| Compound | Space group | Theory | M_tot per f.u. [μB] |
|---|---|---|---|
| Cs2Rb2HgS2 | R-3m | r2SCAN+rVV10 | 0.00 |